DFT results

Calculations on BaO₃Sb in R3̄ (under biaxial strain of -0.75% in the (112̄0) plane) with SevenNet-0 (machine-learned potential) yield an energy relative to the unstrained cell of 1.047 meV/atom and a mean in-plane stress, positive in tension of -1.406 GPa.
Calculations on C17H10FN3O2 in P-1 (at 1.5 GPa) with rVV10 (remark: without LO-TO splitting) yield a highest zone-center phonon of 3210 cm-1.
Calculations on Ag₆In₅La₃ in Immm with DFT (r2SCAN) yield a formation energy of -0.4 eV/atom.
With HSE06+SOC, we obtain for Y2CdGe2 in P4/mbm a undoped Seebeck coefficient (a, 300 K) of 5 μV/K, a undoped Seebeck coefficient (a, 600 K) of 12 μV/K, a undoped Seebeck coefficient (a, 900 K) of 21 μV/K, a undoped Seebeck coefficient (c, 300 K) of -9 μV/K, a undoped Seebeck coefficient (c, 600 K) of -15 μV/K and a undoped Seebeck coefficient (c, 900 K) of -19 μV/K.
Calculations on a V(110)/trigonal La₂O₃(0001) junction with r2SCAN+rVV10 yield a shortest distance across of 1.99 Å and an interface dipole of 2.86 eV.
With r2SCAN+rVV10, we obtain for amorphous Al84Si16 oxide (remark: a learned potential made the glass) a Cahill-Pohl minimum thermal conductivity at 300 K of 1.4 W/(m K), a Cahill-Pohl minimum thermal conductivity at high temperature of 1.8 W/(m K), a longitudinal speed of sound of 7.57 km/s and a transverse speed of sound of 4.21 km/s.
Calculations on Ca₄NiZn₃ in Pmm2 with DFT (r2SCAN) yield a volume of 25 Å³/atom.
With optB88-vdW, we obtain for the AuBaPd₂ (101̄0) surface in R3̄m (8.0 Å thick film) (remark: doubtful: it includes the strain energy of another functional's geometry) a surface energy of 1.1 J/m2.
Calculations on the (001) surface of Sr2Cu2CoO2Se2 in I4/mmm (ending in half a plane of Cu over Se) with DFT (r2SCAN) yield a calculated gap at face of 1.17 eV.
With rev-vdW-DF2+SOC, we obtain for MnSn₂Te₄ in C2/m a density of states within about 0.4 eV of the Fermi level of 0.483 states/eV per atom, a largest spin moment on one atom of 3.794 μB and a largest orbital moment on one atom, in size of 0.056 μB.
With r2SCAN+U, we obtain for MoO₈W₂Y in P2/c a shear modulus of 66 GPa and a Young's modulus of 175 GPa.
With r2SCAN+U, we obtain for Co₃Mg₂O₈ in P6₃mc a vibrational free energy (50 K) of 83 meV/atom, a vibrational free energy (100 K) of 82 meV/atom, a vibrational free energy (200 K) of 78 meV/atom, a vibrational free energy (298 K) of 68 meV/atom, a vibrational free energy (600 K) of 3 meV/atom and a vibrational free energy (1000 K) of -136 meV/atom.
With r2SCAN+rVV10, we obtain for C₁₂H₈N₄NiO₂ in P2₁/c a distance to the next valence band of its spin of 0.00 eV.
Calculations on non-crystalline 78ZnO–22SiO₂ (mol%) with r2SCAN+rVV10 (remark: a learned potential made the glass; this method failed its lab check; its conductivities tend to be low) yield a Allen-Feldman thermal conductivity at 300 K of 0.687 W/(m K) and a thermal diffusivity at 300 K of 0.272 mm²/s.
With DFT (r2SCAN), we obtain for the neodymium triperchlorate (112̄0) surface in P6₃/m (O-terminated, with 2 O, a half-occupied layer of Cl₂O₂, 2 O, Cl, 2 O and Cl beneath, from the bulk band edges) (remark: 4f levels left out) a surface electron affinity of 3.5 eV.
With r2SCAN+rVV10, we obtain for amorphous Sn40In36Si24 oxide (remark: a learned potential made the glass; this method failed its lab check; its conductivities tend to be low) a Allen-Feldman thermal conductivity (100 K) of 0.389 W/(m K), a Allen-Feldman thermal conductivity (150 K) of 0.506 W/(m K), a Allen-Feldman thermal conductivity (200 K) of 0.584 W/(m K), a Allen-Feldman thermal conductivity (250 K) of 0.638 W/(m K), a Allen-Feldman thermal conductivity (400 K) of 0.723 W/(m K) and a Allen-Feldman thermal conductivity (500 K) of 0.750 W/(m K).